Q: What does r2SCAN+U give for CaCuO2 (Cmmm)?
A: The cell volume per atom is 11.8 A^3/atom.

Q: What does r2SCAN give for monoclinic nickel cobalt selenide (NiCoSe₄) (P2₁/c)?
A: The cell volume per atom is 17.6 A^3/atom.